| Compound | Theory | Remark | Result | observed |
|---|---|---|---|---|
| Ge/Si0.4375Ge0.4375Sn0.125 heterojunction, pseudomorphic on Ge(001) | HSE06+SOC | - | CBO (Si0.4375Ge0.4375Sn0.125 relative to Ge) -0.0895 eV; VBO (Ge relative to Si0.4375Ge0.4375Sn0.125) 0.144 eV; calculated E_g(Ge) 0.716 eV; calculated E_g(Si0.4375Ge0.4375Sn0.125) 0.770 eV | - |
| Si0.09375Ge0.90625/Hg0.3125Zn0.6875S0.0625Se0.9375 on Ge(110) | HSE06+SOC | this method failed a lab check: barrier for electrons | CBO (Hg0.3125Zn0.6875S0.0625Se0.9375 relative to Si0.09375Ge0.90625) -0.431 eV | - |
| In0.875Al0.125As/In0.3125Al0.1875Ga0.5Sb on In0.875Al0.125As(001) | HSE06+SOC | - | CBO (In0.3125Al0.1875Ga0.5Sb relative to In0.875Al0.125As) 0.899 eV; VBO (In0.875Al0.125As relative to In0.3125Al0.1875Ga0.5Sb) -0.758 eV; calculated E_g(In0.875Al0.125As) 0.567 eV; calculated E_g(In0.3125Al0.1875Ga0.5Sb) 0.708 eV | - |
| AlAs0.0625P0.9375/Si0.125Ge0.875 on GaAs0.8125P0.1875(110) | HSE06+SOC | this method failed a lab check: barrier for electrons | CBO (Si0.125Ge0.875 relative to AlAs0.0625P0.9375) 0.317 eV | - |
| In0.5Ga0.5As0.0625Sb0.9375/In0.3125Al0.6875As0.5625Sb0.4375 heterojunction, pseudomorphic on In0.125Al0.875Sb(001) | HSE06+SOC | - | CBO (In0.3125Al0.6875As0.5625Sb0.4375 relative to In0.5Ga0.5As0.0625Sb0.9375) 0.293 eV; VBO (In0.5Ga0.5As0.0625Sb0.9375 relative to In0.3125Al0.6875As0.5625Sb0.4375) 0.462 eV; calculated E_g(In0.5Ga0.5As0.0625Sb0.9375) 0.239 eV; calculated E_g(In0.3125Al0.6875As0.5625Sb0.4375) 0.995 eV | - |
| In0.125Al0.875As0.625P0.375/In0.25Ga0.75As0.375P0.625 heterojunction, pseudomorphic on GaAs(001) | HSE06+SOC | - | CBO (In0.25Ga0.75As0.375P0.625 relative to In0.125Al0.875As0.625P0.375) 0.053 eV; VBO (In0.125Al0.875As0.625P0.375 relative to In0.25Ga0.75As0.375P0.625) -0.401 eV; calculated E_g(In0.125Al0.875As0.625P0.375) 1.982 eV; calculated E_g(In0.25Ga0.75As0.375P0.625) 1.634 eV | - |
| InGaAs (In content 81.25%)/InAsP (P content 18.75%) heterojunction, pseudomorphic on GaSb(001) | HSE06+SOC | - | CBO (InAs0.8125P0.1875 relative to In0.8125Ga0.1875As) 0.074 eV; VBO (In0.8125Ga0.1875As relative to InAs0.8125P0.1875) 0.098 eV; calculated E_g(In0.8125Ga0.1875As) 0.221 eV; calculated E_g(InAs0.8125P0.1875) 0.393 eV | - |
| InGaAs (In content 37.5%)/In0.1875Al0.4375Ga0.375As heterojunction, pseudomorphic on In0.375Ga0.625As(001) | HSE06+SOC | - | CBO (In0.1875Al0.4375Ga0.375As relative to In0.375Ga0.625As) 0.516 eV; VBO (In0.375Ga0.625As relative to In0.1875Al0.4375Ga0.375As) 0.205 eV; calculated E_g(In0.375Ga0.625As) 0.743 eV; calculated E_g(In0.1875Al0.4375Ga0.375As) 1.463 eV | - |
| SiGe (Ge content 6.25%)/SiGe (Ge content 71.875%) heterojunction, pseudomorphic on Si(001) | HSE06+SOC | - | CBO (Si0.28125Ge0.71875 relative to Si0.9375Ge0.0625) 0.245 eV; VBO (Si0.9375Ge0.0625 relative to Si0.28125Ge0.71875) -0.688 eV; calculated E_g(Si0.9375Ge0.0625) 1.07 eV; calculated E_g(Si0.28125Ge0.71875) 0.630 eV | - |
| AlGaAs (Al content 62.5%)/InAlP (In content 75%) heterojunction, pseudomorphic on GaAs(001) | HSE06+SOC | - | CBO (In0.75Al0.25P relative to Al0.625Ga0.375As) -0.143 eV; VBO (Al0.625Ga0.375As relative to In0.75Al0.25P) 0.190 eV; calculated E_g(Al0.625Ga0.375As) 1.955 eV; calculated E_g(In0.75Al0.25P) 2.002 eV | - |
| CaSnO3/LaScO3 on LaScO3(001) | a dielectric-dependent hybrid+SOC | this method failed a lab check: barrier for electrons | CBO (LaScO3 relative to CaSnO3) 2.327 eV | - |
| β-(Al0.125Ga0.875)2O3/β-Al0.25In0.25Ga1.5O3 heterojunction, pseudomorphic on β-Al1.5In0.5O3(010) | a dielectric-dependent hybrid+SOC | - | CBO (β-Al0.25In0.25Ga1.5O3 relative to β-(Al0.125Ga0.875)2O3) -0.245 eV; calculated E_g(β-(Al0.125Ga0.875)2O3) 5.269 eV; calculated E_g(β-Al0.25In0.25Ga1.5O3) 5.005 eV | - |
| PbHfO3/Ba0.5Pb0.5Sn0.5Ti0.5O3 heterojunction, pseudomorphic on Ba0.5Pb0.5Sn0.5Ti0.5O3(001) | a dielectric-dependent hybrid+SOC | this method failed a lab check: barrier for electrons | CBO (Ba0.5Pb0.5Sn0.5Ti0.5O3 relative to PbHfO3) 0.091 eV | - |
| InGaSb (In content 25%)/In0.75Al0.25As0.6875Sb0.3125 heterojunction, pseudomorphic on InP0.75Sb0.25(110) | HSE06+SOC | - | CBO (In0.75Al0.25As0.6875Sb0.3125 relative to In0.25Ga0.75Sb) -0.417 eV; VBO (In0.25Ga0.75Sb relative to In0.75Al0.25As0.6875Sb0.3125) 0.505 eV; calculated E_g(In0.75Al0.25As0.6875Sb0.3125) 0.566 eV | - |
| InAs/AlSb heterojunction, pseudomorphic on AlSb(001) | HSE06+SOC | - | CBO (AlSb relative to InAs) 1.473 eV; VBO (InAs relative to AlSb) -0.105 eV; calculated E_g(InAs) 0.175 eV; calculated E_g(AlSb) 1.543 eV | the interface of AlSb with InAs: conduction band offset 1.35 eV (in size); the interface of InAs with AlSb: valence band offset 0.11 eV (AlSb's edge is the higher, 300 K) |
| SiGe (Ge content 84.375%)/Si0.46875Ge0.46875Sn0.0625 heterojunction, pseudomorphic on Si0.5Ge0.5(001) | HSE06+SOC | - | CBO (Si0.46875Ge0.46875Sn0.0625 relative to Si0.15625Ge0.84375) -0.168 eV; VBO (Si0.15625Ge0.84375 relative to Si0.46875Ge0.46875Sn0.0625) 0.190 eV; calculated E_g(Si0.15625Ge0.84375) 0.794 eV; calculated E_g(Si0.46875Ge0.46875Sn0.0625) 0.817 eV | - |
| AlGaAs (Al content 18.75%)/AlGaAs (Al content 50%) heterojunction, pseudomorphic on GaAs(001) | HSE06+SOC | - | CBO (Al0.5Ga0.5As relative to Al0.1875Ga0.8125As) 0.239 eV; VBO (Al0.1875Ga0.8125As relative to Al0.5Ga0.5As) 0.183 eV; calculated E_g(Al0.1875Ga0.8125As) 1.53 eV; calculated E_g(Al0.5Ga0.5As) 1.96 eV | - |
| GaSb/InAs0.625Sb0.375 on InAs(001) | HSE06+SOC | a layer has next to no gap | CBO (InAs0.625Sb0.375 relative to GaSb) -0.759 eV; VBO (GaSb relative to InAs0.625Sb0.375) 0.171 eV; calculated E_g(GaSb) 0.610 eV; calculated E_g(InAs0.625Sb0.375) 0.022 eV | - |
| In0.0625Al0.625Ga0.3125As/GaAs heterojunction, pseudomorphic on GaAs(001) | HSE06+SOC | - | CBO (GaAs relative to In0.0625Al0.625Ga0.3125As) -0.276 eV; VBO (In0.0625Al0.625Ga0.3125As relative to GaAs) -0.323 eV; calculated E_g(In0.0625Al0.625Ga0.3125As) 1.903 eV; calculated E_g(GaAs) 1.304 eV | - |
| AlAsSb (Sb content 12.5%)/In0.25Al0.0625Ga0.6875As heterojunction, pseudomorphic on GaAs(001) | HSE06+SOC | - | CBO (In0.25Al0.0625Ga0.6875As relative to AlAs0.875Sb0.125) -0.230 eV; VBO (AlAs0.875Sb0.125 relative to In0.25Al0.0625Ga0.6875As) -0.339 eV; calculated E_g(AlAs0.875Sb0.125) 1.624 eV; calculated E_g(In0.25Al0.0625Ga0.6875As) 1.055 eV | - |
| SiGe (Ge content 28.125%)/SiGe (Ge content 3.125%) heterojunction, pseudomorphic on Si(001) | HSE06+SOC | - | CBO (Si0.96875Ge0.03125 relative to Si0.71875Ge0.28125) -0.081 eV; VBO (Si0.71875Ge0.28125 relative to Si0.96875Ge0.03125) 0.263 eV; calculated E_g(Si0.71875Ge0.28125) 0.915 eV; calculated E_g(Si0.96875Ge0.03125) 1.097 eV | - |
| ZnCdSe (Zn content 56.25%)/Zn0.8125Cd0.125Mg0.0625Se heterojunction, pseudomorphic on Zn0.75Cd0.25Se(001) | HSE06+SOC | - | CBO (Zn0.8125Cd0.125Mg0.0625Se relative to Zn0.5625Cd0.4375Se) 0.302 eV; VBO (Zn0.5625Cd0.4375Se relative to Zn0.8125Cd0.125Mg0.0625Se) 0.0683 eV; calculated E_g(Zn0.5625Cd0.4375Se) 1.79 eV; calculated E_g(Zn0.8125Cd0.125Mg0.0625Se) 2.16 eV | - |
| In0.75Al0.25As0.8125P0.1875/GaSb heterojunction, pseudomorphic on GaSb(001) | HSE06+SOC | - | CBO (GaSb relative to In0.75Al0.25As0.8125P0.1875) 0.500 eV; VBO (In0.75Al0.25As0.8125P0.1875 relative to GaSb) -0.655 eV; calculated E_g(In0.75Al0.25As0.8125P0.1875) 0.745 eV; calculated E_g(GaSb) 0.589 eV | - |
| Si0.875Sn0.125/Si on Si0.5Ge0.5(001) | HSE06+SOC | - | CBO (Si relative to Si0.875Sn0.125) -0.280 eV; VBO (Si0.875Sn0.125 relative to Si) 0.229 eV; calculated E_g(Si0.875Sn0.125) 0.844 eV; calculated E_g(Si) 0.793 eV | - |